Simulation summary

Calculations on Ca2CrMoO8 (space group I-4m2) with PET-OMAD-S (machine-learned potential) yield an orientation-averaged linear thermal expansion coefficient αL(300 K) of 8.543 ppm/°C, a linear thermal expansion coefficient perpendicular to the c axis at 300 K of 0.664 ppm/°C, a linear thermal expansion coefficient parallel to the c axis at 300 K of 24.30 ppm/°C, a thermodynamic Grüneisen parameter γth at 300 K of 0.857, a molar heat capacity at constant pressure and 300 K of 227.4 J/(mol K) and an entropy S at T = 298.15 K of 261.0 J/(mol K).